Calculated properties

Crystal & Symmetry & Theory & Result \\
\hline
K$_4$Nb$_2$Si$_8$O$_{23}$ & P$\bar{1}$, no. 2 & r²SCAN & C11 118 GPa; C12 8.4 GPa; C13 30.1 GPa; C22 104 GPa; C23 29.6 GPa; C33 125 GPa \\
La$_2$ZnSn & Fm$\bar{3}$m, no. 225 & r²SCAN & number of 5s electrons per tin atom in filled states 1.4; Sn 5s-band center vs. E$_F$ (occupied states) -7.32 eV; number of 5p electrons per tin atom in filled states 2.9; Sn 5p-band center vs. E$_F$ (occupied states) -1.92 eV \\
BaCu$_2$Al$_5$ & Immm, no. 71 & r²SCAN & magnitude of the Cu quadrupole coupling constant 3.38 MHz; highest zero-field quadrupole resonance frequency of the Cu nuclei 1.87 MHz \\
MgGa2SiP4 & I-42m & a fit to the RPA's screening (on r2SCAN's bands) & inverse screening length 1.22 Å⁻¹ \\